Computed values

At the DFT-LDA level, A15 Nb3Ge (Pm-3n, cubic) shows a unit cell volume (Z = 2) of 130.2 Å³. According to WC, Ca3PBi (Pm-3m) has a unit cell volume of 153.6 Å³, a number of atoms in the cell of 5 and a volume per atom of 30.71 Å³. According to r2SCAN+U, Mn16SbO31 (Cm, monoclinic) has a unit cell volume (Z = 2) of 954.2 Å³ and a volume per atom of 9.940 Å³. According to r2SCAN meta-GGA, BaMo2O7 (Cc, monoclinic) has a unit cell volume (Z = 4) of 580.8 Å³. At the TM level, Rb3N (Pm-3m, cubic) shows a unit cell volume (4 atoms) of 202.4 Å³ and a volume per atom of 50.60 Å³. At the HSE06 hybrid DFT level, BaMgPd2Zn2 (P-3m1) shows a unit cell volume of 131.9 Å³ and a number of formula units Z of 1. At the PET-OMat-S (machine-learned potential) level, PtGeSeTe (P4/mmm) shows a unit cell volume (4 atoms) of 86.66 Å³. According to r2SCAN meta-GGA, Cu3Te2S2 (C2/m, monoclinic) has a unit cell volume of 286.3 Å³ and a number of atoms in the cell of 14. At the PET-MAD-S 1.6 (machine-learned potential) level, Ra2ZnSeO6 (Fm-3m) shows a unit cell volume (Z = 4) of 523.4 Å³. At the r2SCAN meta-GGA level, Li2AgF6 (C2/m) shows a unit cell volume of 191.0 Å³ and a number of formula units Z of 2. According to r2SCAN meta-GGA, MgAgCl3 (P2_1/m, monoclinic) has a unit cell volume (Z = 2) of 230.6 Å³. According to PBE+D3(BJ), NbPt3SSe7 (Pm, monoclinic) has a unit cell volume (12 atoms) of 244.6 Å³ and a volume per atom of 20.38 Å³. According to r2SCAN+rVV10, Cs2Mg2CdS4 (Ibam, orthorhombic) has a unit cell volume of 1009 Å³ and a number of formula units Z of 4. According to r2SCAN+rVV10, AgHgSbSe4 (I-4, tetragonal) has a unit cell volume (14 atoms) of 382.3 Å³. According to vdW-DF3-opt2, Heusler Ru2MnSi has a unit cell volume (Z = 4) of 203.2 Å³. At the r2SCAN meta-GGA level, AgBiS (Pnma) shows a unit cell volume of 341.3 Å³ and a number of formula units Z of 4.